Calculated properties

MgTeO4 (Cmmm)
functional: r2SCAN
field gradient Vzz (Mg): 1.70 ×10²¹ V/m²
field gradient's asymmetry (Mg): 0.15
quadrupole coupling size (Mg): 8.17 MHz
highest NQR line (Mg): 2.44 MHz
field gradient Vzz (Te): -25.0 ×10²¹ V/m²
field gradient's asymmetry (Te): 0.36

YNi2Te3 (P21/m)
functional: r2SCAN
mean Bader charge (Y): 1.74 e
mean Bader charge (Ni): -0.10 e
mean Bader charge (Te): -0.52 e

ZrMoN (P4/nmm)
functional: r2SCAN
superconducting temperature at other mu star (0.10): 2.9 K
superconducting temperature at other mu star (0.16): 0.75 K

PaOTe (P4/nmm)
functional: r²SCAN+rVV10
site moments (Pa): 0.77 μB
site moments (O): -0.03 μB
site moments (Te): -0.06 μB